Calculated properties

| Compound | Symmetry | Method | Volume of the conventional unit cell [Å³] | Number of atoms in the cell |
|---|---|---|---|---|
| Fr3Mn2F9 | No. 5 | r2SCAN+U+rVV10 | 515.2 | 28 |